DFT results

Calculations on orthorhombic SrCuScTe3 (space group Cmcm) with GW (G0W0 from r²SCAN) yield a quasiparticle weight at valence top of 0.75 and a quasiparticle weight at conduction bottom of 0.73.
Calculations on monoclinic LaMoO4 (space group C2/c) with GW (G0W0 from r²SCAN) yield a quasiparticle weight at valence top of 0.74 and a quasiparticle weight at conduction bottom of 0.76.
Calculations on SrSbSe2F (space group P4/nmm) with GW (G0W0 from HSE06) yield a quasiparticle weight at valence top of 0.71 and a quasiparticle weight at conduction bottom of 0.72.
With GW (G0W0 from r²SCAN), we obtain for ScV2O6 (space group Cm) a quasiparticle weight at valence top of 0.66 and a quasiparticle weight at conduction bottom of 0.68.